Calculated properties

Compound & Symmetry & Method & Result & measured \\
\hline
BaCaMgSbP & Cmc21 & r2SCAN+rVV10 & root-mean-square displacement of Ba along one axis at 298 K 0.114 Å; root-mean-square displacement of Ca along one axis at 298 K 0.107 Å; root-mean-square displacement of Mg along one axis at 298 K 0.104 Å; root-mean-square displacement of Sb along one axis at 298 K 0.096 Å; root-mean-square displacement of P along one axis at 298 K 0.105 Å & - \\
AlAs(110) [F-43m]/ZnSe(110) [F-43m] & - & r2SCAN+rVV10 with dielectric-dependent hybrid r2SCAN band edges & valence band offset of the film with respect to the substrate 0.69 eV & the interface of ZnSe with AlAs: valence band offset = 0.4 eV (AlAs's edge is the higher) \\